Calculated properties

## MnWO₄ (P6₃mc, No. 186)
DFT (PBE) results
computed energy band gap: 2.30 eV

## K₂TaNbO₆ (Cm, No. 8), nonmagnetic calculation
r2SCAN meta-GGA results
computed energy band gap: 2.62 eV
measured: KTa0.5Nb0.5O3 (alloy): band gap 3.6 eV